First-principles data

compound, space group, method, result
NaLa2PtO6, P21/c, r2SCAN, volume of the unit cell 268.0 Å³; number of atoms in the cell 20
BaCaAu2Al2, P-3m1, r2SCAN, volume of the unit cell (6 atoms) 151.6 Å³